Computed values

At the r²SCAN+rVV10 level, CuCsICl2 (space group I4/mcm) shows a unit cell volume (Z = 4) of 606.8 Å³.

At the DFT-PBEsol level, NbHfEuKO6 (space group F-43m) shows a cell volume of 528.7 Å³ and a number of formula units Z of 4.

According to DFT (r2SCAN), TaP (tantalum monophosphide) (space group I41md) has a cell volume of 126.1 Å³, a number of atoms in the cell of 8 and a volume per atom of 15.76 Å³.

At the DFT (r2SCAN) level, Na3KC4N4 (space group Pm) shows a unit cell volume of 349.2 Å³ and a number of formula units Z of 1.

At the DFT-PBEsol level, Ti2ZrHfO8 (space group Imm2) shows a volume of the unit cell of 275.3 Å³, a number of formula units Z of 2 and a volume per atom of 11.47 Å³.

At the DFT-PBEsol level, GeHgS2 (space group P-3m1) shows a unit-cell volume (Z = 1) of 86.85 Å³ and a volume per atom of 21.71 Å³.

According to DFT (r2SCAN), V2Mg2SrO8 (space group R3m) has a unit cell volume (hexagonal axes) of 486.1 Å³ and a number of atoms in the cell of 39.

According to DFT (r2SCAN), yellow indium monochloride has a cell volume V of 1888 Å³ and a number of atoms in the cell of 64.

According to DFT (r2SCAN), Nb2Ba2O7 (space group Cmcm) has a volume of the unit cell (44 atoms) of 645.9 Å³.

At the DFT-PBE level, ordered HgTe0.25Se0.75 (space group P-43m) shows a volume of the conventional unit cell of 258.2 Å³, a number of atoms in the cell of 8 and a volume per atom of 32.28 Å³.

According to DFT (r2SCAN), Tc2Sr2BaO7 (space group I4/mmm) has a conventional cell volume of 328.1 Å³ and a number of formula units Z of 2.

At the DFT (LDA) level, ScNbO4 (scandium orthoniobate) (space group Cmc21) shows a cell volume of 294.8 Å³ and a number of atoms in the cell of 24.

According to CHGNet 0.3.0 (machine-learned potential), Be3CdO4 (space group Pm) has a conventional cell volume of 77.97 Å³ and a number of atoms in the cell of 8.

At the r²SCAN+rVV10 level, Sm6Ge3Se14 (space group P3) shows a cell volume V (23 atoms) of 572.5 Å³.

At the MS2 level, ordered Sn0.5Ge0.125Si0.375 (space group R3m) shows a cell volume (hexagonal axes) of 648.6 Å³ and a number of atoms in the cell of 24.

According to sX-LDA, K2TeCl4I2 (space group I4/m) has a unit cell volume of 562.8 Å³ and a number of atoms in the cell of 18.

At the DFT (r2SCAN) level, Mo2W2V (space group C2/m) shows a cell volume of 152.6 Å³ and a number of formula units Z of 2.

At the hybrid DFT (HSE06) level, InHfZn (space group I4mm) shows a volume of the unit cell of 118.5 Å³ and a number of formula units Z of 2.

According to DFT (r2SCAN), Zr3AlH (space group Pm-3m) has a unit cell volume (5 atoms) of 85.65 Å³ and a volume per atom of 17.13 Å³.

According to r²SCAN+rVV10, MgYLa2O5Cl (space group Pcca) has a unit-cell volume (Z = 4) of 601.6 Å³.

According to DFT (r2SCAN), Al3CuNi3 (space group R3m) has a unit cell volume (hexagonal axes) of 261.3 Å³ and a number of atoms in the cell of 21.

According to DFT (r2SCAN), pyrite-type nickel disulphide (space group Pa-3) has a cell volume of 184.7 Å³, a number of atoms in the cell of 12 and a volume per atom of 15.39 Å³.

According to DFT (r2SCAN), Ca4Sn3Ge (space group Pmm2) has a cell volume V of 231.4 Å³ and a number of formula units Z of 1.

At the r²SCAN+rVV10 level, InPd2Sr (space group Pna21) shows a cell volume (16 atoms) of 352.3 Å³.

According to DFT (r2SCAN), IrLi4O4 (space group I4/m) has a unit cell volume (18 atoms) of 187.4 Å³.

According to DFT (r2SCAN), Sc4NiBN4 (space group P4/nmm) has a volume of the unit cell of 217.2 Å³, a number of formula units Z of 2 and a volume per atom of 10.86 Å³.

According to r²SCAN+U, perovskite neodymium scandium oxide has a volume of the conventional unit cell (Z = 4) of 259.4 Å³.

At the DFT-PBEsol level, Bi2ZnF8 (space group C2/m) shows a unit-cell volume (22 atoms) of 316.4 Å³.

According to DFT (r2SCAN), lanthanum zirconium oxide pyrochlore has a unit cell volume (88 atoms) of 1265 Å³.

At the r²SCAN+U level, AlFeF5 (space group Immm) shows a volume of the unit cell (Z = 2) of 165.2 Å³.

According to DFT (r2SCAN), ilmenite-type calcium metastannate has a cell volume V (hexagonal axes) of 401.1 Å³, a number of atoms in the cell of 30 and a volume per atom of 13.37 Å³.

According to DFT (r2SCAN), ordered In0.25Al0.75Te (space group P63mc) has a unit cell volume of 540.3 Å³ and a number of atoms in the cell of 16.